Simulation summary

Within r2SCAN, Ba2MgPt2 (Ibam) is found to have an electronic density of states at the Fermi level N(EF) of 0.45 per eV per atom. Sr5Ga2Bi6 (Pbam) was studied in r2SCAN+rVV10, where its electronic density of states at the Fermi level N(EF) equals 0.073 per eV per atom. Within r2SCAN, CaCu4As3 (P4/mmm) is found to have an electronic density of states at the Fermi level N(EF) of 0.26 per eV per atom. Within r2SCAN, Y2ZrIn3 (P4/mmm) is found to have an electronic density of states at the Fermi level N(EF) of 0.67 per eV per atom.